First-principles data

At the r2SCAN+rVV10 level, Ba6IrO (P-31m) shows an energy above hull (E<sub>hull</sub>) of 102 meV atom⁻¹, a cohesive energy of the solid of 3.71 eV atom⁻¹, a Fermi-level density of states of 0.78 per eV per atom, a bare Sommerfeld coefficient of 14.72 mJ/(mol K²), a D<sub>calc</sub> of 4.54 g/cc and a spin-orbit-corrected formation energy per atom of -0.714 eV atom⁻¹.